Reported measurements

formula & method & Sommerfeld coefficient [mJ/(mol K²)] \\
\hline
Al & experiment & 1.2 \\
CeRu2Si2 & experiment & 385 \\